First-principles data

crystal, symmetry, system, functional, remark, result
FeAl3Si2(001) contact on tetragonal GeO2(110), -, -, r2SCAN+rVV10 with HSE06 band edges, this method failed a lab check: a barrier's change between two metals on one substrate, φ_Bn -0.0293 eV; φ_Bp 3.78 eV
Na5Nd4CuB6O18, Cm, -, r2SCAN, -, crystal density 4.50 g/cm3; energy above the lowest-energy combination of other phases 17 meV per atom
MgGa2SiN4, I-42m, "N vacancy, in the growth that favours it most", r2SCAN with HSE06 band edges, -, formation energy at the VBM for charge state +3 -1.14 eV; formation energy at the VBM for charge state +2 -0.55 eV; formation energy at the VBM for charge state +1 0.22 eV; formation energy at the VBM for charge state 0 3.47 eV; formation energy at the VBM for charge state -1 7.27 eV; formation energy at the VBM for charge state -2 11.89 eV
RbGaBr2Cl, P-1, -, r2SCAN+D3(BJ)-ATM, -, average electron effective mass 0.84 m0